DFT results

CuZn(OH)₃Cl(101̄) surface (P2₁/m) (terminated by Zn over Cl) was studied in r2SCAN+rVV10, where its outer atoms move out from slab middle (Zn) equals -0.73 Å.
Within r2SCAN, ZrNi₂P₂(101) surface (I4/mmm) (terminated by P over Ni) is found to have an outer atoms move out from slab middle (P) of 0.02 Å.
Within r2SCAN+rVV10, Nd₇S₆Cl₉(010) surface (P2/c) (terminated by 2 Cl over 2 Cl and 2 Cl) is found to have an outer atoms move out from slab middle (Cl) of -0.08 Å.
Within r2SCAN, the (110) surface of NiCo5S8 (F-43m) (ending in half a plane of S over half a plane of Co, half a plane of S and NiCo3S4) is found to have an outer atoms move out from slab middle (S) of -0.08 Å.